Calculated properties

Calculations on AgCu<sub>2</sub>NbSe<sub>4</sub> [#111] with HSE06 with spin-orbit coupling yield a share of the conduction edge's spins on one axis in HSE06 of 50 %, a spin splitting at the conduction edge in HSE06 of 0.000 meV, a band gap with spin-orbit coupling in HSE06 of 2.03 eV, a spin splitting at the valence edge in HSE06 of 0.000 meV, a linear coefficient of the valence edge's spin splitting in HSE06 of 0.06 eV Å and a linear coefficient of the conduction edge's spin splitting in HSE06 of 0.11 eV Å.